Computed values

| crystal | symmetry | case | method | remark | surface energy [J/m2] |
|---|---|---|---|---|---|
| AgTa2F12 | P-1 | (001) surface, ending in F over F and TaF | r2SCAN+rVV10 | - | 0.14 |
| rhombohedral Ag2 Al2 Cu1 | #160 | (112̄0) slab, d_slab = 5.7 Å | HSE | doubtful: it includes the strain energy of another functional's geometry | 0.95 |